Simulation summary

ordered Ta₂.₅Nb₀.₅Mo₂ in P4/mmm, no. 123 by r2SCAN -> EFG V_zz (Nb) -0.76 ×10²¹ V/m², EFG asymmetry parameter η at the Nb site 0.00, unsigned quadrupole coupling constant (QCC) of Nb 5.86 MHz, frequency of the uppermost Nb NQR line 0.977 MHz
YbBiBr₆ in R3, no. 146 by r²SCAN+rVV10 -> EFG V_zz (Bi) 0.78 ×10²¹ V/m², EFG asymmetry parameter η at the Bi site 0.09, unsigned quadrupole coupling constant (QCC) of Bi 7.96 MHz, frequency of the uppermost Bi NQR line 1.33 MHz
SrNiIrSn₂ in I4̄m2, no. 119 by r2SCAN -> EFG V_zz (Sr) -3.16 ×10²¹ V/m², EFG asymmetry parameter η at the Sr site 0.00, unsigned quadrupole coupling constant (QCC) of Sr 23.3 MHz, frequency of the uppermost Sr NQR line 3.89 MHz, EFG V_zz (Ni) -4.23 ×10²¹ V/m², EFG asymmetry parameter η at the Ni site 0.00
Ni₃Zn₂Al₈ in Cmmm, no. 65 by r2SCAN -> EFG V_zz (Zn) 2.19 ×10²¹ V/m², EFG asymmetry parameter η at the Zn site 0.03, unsigned quadrupole coupling constant (QCC) of Zn 6.45 MHz, frequency of the uppermost Zn NQR line 1.93 MHz
Cu₃ZnCo₄O₁₂ in Im3̄, no. 204 by r²SCAN+U -> EFG V_zz (Cu) -12.3 ×10²¹ V/m², EFG asymmetry parameter η at the Cu site 0.27, unsigned quadrupole coupling constant (QCC) of Cu 65.4 MHz, frequency of the uppermost Cu NQR line 33.1 MHz, EFG V_zz (Zn) 0.20 ×10²¹ V/m², EFG asymmetry parameter η at the Zn site 0.01
K2EuTa5O15 in Pbam by r2SCAN -> EFG V_zz (K) 1.57 ×10²¹ V/m², EFG asymmetry parameter η at the K site 0.37, unsigned quadrupole coupling constant (QCC) of K 2.30 MHz, frequency of the uppermost K NQR line 1.17 MHz
Rb₂U₃TcO₁₂ in R3̄m, no. 166 by r2SCAN -> EFG V_zz (Rb) 0.164 ×10²¹ V/m², EFG asymmetry parameter η at the Rb site 0.00, unsigned quadrupole coupling constant (QCC) of Rb 0.529 MHz, frequency of the uppermost Rb NQR line 0.264 MHz, EFG V_zz (Tc) 0.88 ×10²¹ V/m², EFG asymmetry parameter η at the Tc site 0.00
C₁₃H₁₀Br₂FNO in P1̄, no. 2 by r²SCAN+rVV10 -> EFG V_zz (O) -17.5 ×10²¹ V/m², EFG asymmetry parameter η at the O site 0.28, unsigned quadrupole coupling constant (QCC) of O 10.9 MHz, frequency of the uppermost O NQR line 3.21 MHz, EFG V_zz (N) 2.10 ×10²¹ V/m², EFG asymmetry parameter η at the N site 0.24